First-principles data

[MACE-MPA-0 (machine-learned potential)] trigonal Ge₂Sb₂Se₅ (P3m1) (remark: doubtful: it includes the strain energy of another functional's geometry): configurational energy relative to the ordered P-3m1 structure containing 29% unlike pairs = 34.33 meV/atom